* Mn1 O24 P6 Sb3 [P1], Sb-121 Moessbauer spectrometry: DFT-r2SCAN average isomer shift relative to InSb 10.02 mm/s
* Au3 Sb2 Sr1 [P-1], Sb-121 Moessbauer spectrometry: r2SCAN+rVV10 average isomer shift relative to InSb 0.07 mm/s
* Ba2 In1 Sb2 [Cmc2_1], Sb-121 Moessbauer spectrometry: r2SCAN+rVV10 average isomer shift relative to InSb 0.19 mm/s
* Y8SnSb5 [I-4], 121Sb Mössbauer spectrum: r2SCAN+rVV10 average isomer shift relative to InSb 1.64 mm/s
* LaRhIrSb2 [P4/nmm], 121Sb Mössbauer spectrum: DFT-r2SCAN average isomer shift relative to InSb 2.18 mm/s
* Au2 Ca5 Sb5 [C2/m], Sb-121 Moessbauer spectrometry: r2SCAN+rVV10 average isomer shift relative to InSb 0.37 mm/s
* Mn12 Rb7 Sb12 [C2/m], Sb-121 Moessbauer spectrometry: r2SCAN+rVV10 average isomer shift relative to InSb 0.72 mm/s
* Ni1 Sb9 Zr5 [P4/n], Sb-121 Moessbauer spectrometry: DFT-r2SCAN average isomer shift relative to InSb 0.39 mm/s